Calculations on Hf5Si3 (P63/mcm) with r2SCAN yield a phonon contribution to the entropy (T = 50 K) of 24.0 J/(mol K), a phonon contribution to the entropy (T = 100 K) of 82.4 J/(mol K), a phonon contribution to the entropy (T = 200 K) of 180.8 J/(mol K), a phonon contribution to the entropy (T = 298 K) of 251.2 J/(mol K), a phonon contribution to the entropy (T = 600 K) of 384.0 J/(mol K) and a phonon contribution to the entropy (T = 1000 K) of 484.8 J/(mol K).
With r2SCAN+rVV10, we obtain for VSb3Se8 (R-3m) a phonon contribution to the entropy (T = 50 K) of 61 J/(mol K), a phonon contribution to the entropy (T = 100 K) of 174 J/(mol K), a phonon contribution to the entropy (T = 200 K) of 346 J/(mol K), a phonon contribution to the entropy (T = 298 K) of 457 J/(mol K), a phonon contribution to the entropy (T = 600 K) of 662 J/(mol K) and a phonon contribution to the entropy (T = 1000 K) of 814 J/(mol K).
Calculations on ZrSn2 (Fddd) with r2SCAN yield a phonon contribution to the entropy (T = 50 K) of 13.5 J/(mol K), a phonon contribution to the entropy (T = 100 K) of 43.2 J/(mol K), a phonon contribution to the entropy (T = 200 K) of 87.3 J/(mol K), a phonon contribution to the entropy (T = 298 K) of 115.5 J/(mol K), a phonon contribution to the entropy (T = 600 K) of 167.1 J/(mol K) and a phonon contribution to the entropy (T = 1000 K) of 204.9 J/(mol K).
Calculations on Tl3VO4 (Imm2) with r2SCAN yield a phonon contribution to the entropy (T = 50 K) of 76.0 J/(mol K), a phonon contribution to the entropy (T = 100 K) of 145.6 J/(mol K), a phonon contribution to the entropy (T = 200 K) of 239.2 J/(mol K), a phonon contribution to the entropy (T = 298 K) of 302.4 J/(mol K), a phonon contribution to the entropy (T = 600 K) of 428.0 J/(mol K) and a phonon contribution to the entropy (T = 1000 K) of 526.4 J/(mol K).
With r2SCAN, we obtain for PrPO4 (P21/c) a phonon contribution to the entropy (T = 50 K) of 6.6 J/(mol K), a phonon contribution to the entropy (T = 100 K) of 27.0 J/(mol K), a phonon contribution to the entropy (T = 200 K) of 69.6 J/(mol K), a phonon contribution to the entropy (T = 298 K) of 105.6 J/(mol K), a phonon contribution to the entropy (T = 600 K) of 187.2 J/(mol K) and a phonon contribution to the entropy (T = 1000 K) of 256.8 J/(mol K).
Calculations on La2NiAlO6 (C2/m) with r2SCAN+U yield a phonon contribution to the entropy (T = 50 K) of 12 J/(mol K), a phonon contribution to the entropy (T = 100 K) of 47 J/(mol K), a phonon contribution to the entropy (T = 200 K) of 129 J/(mol K), a phonon contribution to the entropy (T = 298 K) of 199 J/(mol K), a phonon contribution to the entropy (T = 600 K) of 352 J/(mol K) and a phonon contribution to the entropy (T = 1000 K) of 474 J/(mol K).
Calculations on Na2Cu2TeO6 (C2/m) with r2SCAN yield a phonon contribution to the entropy (T = 50 K) of 13 J/(mol K), a phonon contribution to the entropy (T = 100 K) of 53 J/(mol K), a phonon contribution to the entropy (T = 200 K) of 143 J/(mol K), a phonon contribution to the entropy (T = 298 K) of 221 J/(mol K), a phonon contribution to the entropy (T = 600 K) of 388 J/(mol K) and a phonon contribution to the entropy (T = 1000 K) of 522 J/(mol K).
Calculations on EuFe4Al8 (I4/mmm) with r2SCAN yield a phonon contribution to the entropy (T = 50 K) of 13 J/(mol K), a phonon contribution to the entropy (T = 100 K) of 72 J/(mol K), a phonon contribution to the entropy (T = 200 K) of 211 J/(mol K), a phonon contribution to the entropy (T = 298 K) of 318 J/(mol K), a phonon contribution to the entropy (T = 600 K) of 532 J/(mol K) and a phonon contribution to the entropy (T = 1000 K) of 694 J/(mol K).